vdW-DF3-opt1 run on Ta-Au compound TaAu5 [C2/m, monoclinic] finished: density of states within about 0.2 eV of the Fermi level = 0.409 states/eV per atom
DFT (PBEsol) run on BaAg2SnS2Se2 [C2] finished: volume = 25.7 Å³/atom
r²SCAN shifted to the HSE06 gap run on ZnIr2S4 (zinc iridium sulfide) [Fd-3m, cubic] finished: refractive index at long wavelengths = 3.07, electronic permittivity = 9.39, refractive index at 589 nm = 3.54, onset of direct absorption at 1 per μm = 2.18 eV, computed onset above band gap = 0.05 eV, onset of direct absorption at 10 per μm = 2.54 eV
r2SCAN meta-GGA run on Zn-Ga-Sn compound Zn2Ga4Sn [C2/m, monoclinic] finished: plasma frequency = 8.01 eV, rms Fermi velocity = 12.1 ×10⁵ m/s, resistivity times mean free path = 9.71 ×10⁻¹⁶ Ω m², lowest plasma frequency = 7.46 eV, highest plasma frequency = 8.38 eV, resistivity times mean free path along best axis = 8.99 ×10⁻¹⁶ Ω m²
DFT-LDA run on GaAl2NP2 [P3m1, trigonal], -0.5% biaxial strain in the (0001) plane (remark: doubtful: the gap is so narrow that the bands may be crossed or inverted) finished: computed smallest direct gap = 0.038 eV
r²SCAN+rVV10 with HSE06 band edges run on cubic cadmium telluride (110) on top of tetragonal InGaSb2(112) [zincblende (110)], fit 2 (remark: not checked against measurements) finished: valence offset (film less substrate) = -0.82 eV, conduction offset (film less substrate) = 0.36 eV
r²SCAN+rVV10 with HSE06 band edges run on CsAsSe2 [Pbca], As on Se's site, site 8c at 0.02 0.63 0.72 finished: emission width at 300 K (electron capture at charge 0) = 0.31 eV
r²SCAN+rVV10 run on InF (indium fluoride) [P4/nmm, tetragonal], (101) slab, terminated by F over In finished: outer atoms move out from slab middle (F) = -0.07 Å
r²SCAN+U run on CaMn(CO3)2 [R-3] finished: density = 3.17 g/cm³, energy above competing phases = -1 meV/atom; vs experimental value: density 3.12 g/cm³ (kutnohorite)
r2SCAN meta-GGA run on NbNi5Zn4 [P4/mmm] finished: elastic constant (C11) = 257 GPa, elastic constant (C12) = 118 GPa, elastic constant (C13) = 161 GPa, elastic constant (C33) = 201 GPa, elastic constant (C44) = 124 GPa, elastic constant (C66) = 73.8 GPa
r2SCAN meta-GGA run on YIr2GeSi [P4/nmm, tetragonal] finished: unscreened plasma energy of free electrons = 4.02 eV, least unscreened plasma energy over polarisations = 2.12 eV, lowest plasmon = 19.38 eV, plasmonic quality −ε1/ε2 at 633 nm = 0.20, sunlight absorbed by an opaque piece = 45 %, daylight through a 10 nm film = 30 %
r²SCAN+SOC run on SrPd2Sb (strontium palladium antimonide) [Pnma, orthorhombic] finished: density of states within about 0.4 eV of the Fermi level = 0.304 states/eV per atom
r²SCAN+rVV10 run on Cs2(SH)(SeH) [P42/m, tetragonal] finished: formation energy = -0.93 eV/atom
r2SCAN meta-GGA run on Fe2Ni3Pd2 [C2/m] finished: bulk modulus = 189 GPa
HSE06 hybrid DFT run on Ca2PH [P-3m1, trigonal] finished: computed smallest direct gap = 1.709 eV
r²SCAN+rVV10 run on trigonal lanthanum oxide (0001)/hexagonal indium nitride (10-10) stack finished: work of separation = 1.43 J/m², shortest distance across = 2.14 Å, interface dipole = -0.95 eV
r2SCAN meta-GGA run on Ti3Rh3Ge2Si [P-62m] finished: field gradient Vzz (Ti) = -0.77 ×10²¹ V/m², field gradient's asymmetry (Ti) = 0.93, quadrupole coupling size (Ti) = 4.59 MHz, highest NQR line (Ti) = 0.892 MHz, field gradient Vzz (Rh) = -1.89 ×10²¹ V/m², field gradient's asymmetry (Rh) = 0.15
r2SCAN meta-GGA run on Ga2AlN3 (gallium aluminum nitride) [Imm2, orthorhombic], at 300 K finished: frequency below which heat is carried in 100 nm grains (50%) = 152 cm-1, frequency below which heat is carried in 100 nm grains (90%) = 289 cm-1
HSE06 hybrid DFT run on YMnCrO6 [P-31c] finished: electronic permittivity = 6.48, refractive index = 2.55, birefringence = 0.550, reflectance below the gap = 0.190, electronic polarisability = 15.6 Å³ per formula unit
HSE06 hybrid DFT run on Zr-Nb-Ag compound Zr2NbAg [P4/mmm, tetragonal] (remark: doubtful: it includes the strain energy of another functional's geometry) finished: formation energy = 0.02 eV/atom
r²SCAN+U run on Ca2NiAsO6 [P21/m] finished: field gradient Vzz (Ni) = -1.08 ×10²¹ V/m², field gradient's asymmetry (Ni) = 1, quadrupole coupling size (Ni) = 4.21 MHz, highest NQR line (Ni) = 2.43 MHz, field gradient Vzz (As) = 10.5 ×10²¹ V/m², field gradient's asymmetry (As) = 0.72
r²SCAN+rVV10 run on non-crystalline Si-Zr-La-O-N (cation ratio Si:Zr:La = 66:19:15, N/(N+O) = 0.31) (remark: a learned potential made the glass) finished: harmonic heat capacity (100 K) = 0.190 J/(g K), harmonic heat capacity (150 K) = 0.297 J/(g K), harmonic heat capacity (200 K) = 0.386 J/(g K), harmonic heat capacity (250 K) = 0.459 J/(g K), harmonic heat capacity (300 K) = 0.519 J/(g K), harmonic heat capacity (400 K) = 0.607 J/(g K)
r2SCAN meta-GGA run on L12 Mn3Ge [Pm-3m, cubic], +2.4% uniaxial strain along [001], other dimensions held finished: net magnetic moment = 2.37 μB/atom; vs experimental value: unstrained Mn3Ge (D0_22, I4/mmm): saturation moment per atom 0.23 μB (298 K, composition Mn3.4Ge)
r2SCAN meta-GGA run on LiCaPO4 [P31c, trigonal] finished: energy above hull = 4 meV/atom, cohesive energy = 5.55 eV/atom, density = 2.91 g/cm³